DFT results

1. V<sub>2</sub>TiC<sub>3</sub> in C2/m: linear response in PBEsol electron-phonon mass enhancement parameter λ 0.60